Calculated properties

formula	symmetry	case	method	result
PbSb2Te4	No. 166	-	r2SCAN+rVV10	density 6.92 g/cm³; cohesive energy 2.88 eV/atom
Al2SnSi2	No. 3	-	r2SCAN	density 3.68 g/cm³; energy above competing phases 82 meV/atom; cohesive energy 3.87 eV/atom; states at Fermi level 0.25 per eV per atom
ThN2	No. 205	-	r2SCAN	density 9.68 g/cm³; energy above competing phases 367 meV/atom; cohesive energy 6.24 eV/atom
AgMgF3	No. 62	-	r2SCAN	density 5.28 g/cm³
Re8B	No. 164	treated as non-magnetic	r2SCAN	density 20.09 g/cm³; cohesive energy 7.22 eV/atom; states at Fermi level 0.736 per eV per atom
Mn2FeAs	F-43m	+1% biaxial strain in the (110) plane	PBEsol	density 8.825 g/cm³; mean distance to the nearest neighbour 2.432 Å; shortest distance from Fe to its first shell of neighbours 2.430 Å; longest distance from Fe to its first shell of neighbours 2.470 Å; strain normal to the (110) plane -0.863 %
Ca3Bi2O7	No. 36	-	r2SCAN+rVV10	density 6.16 g/cm³; energy above competing phases 65 meV/atom; cohesive energy 4.86 eV/atom; states at Fermi level 0.20 per eV per atom
Cu6ZnO8	Fm-3m	-	r2SCAN	density 5.22 g/cm³; energy above competing phases 46 meV/atom; cohesive energy 3.97 eV/atom; states at Fermi level 0.20 per eV per atom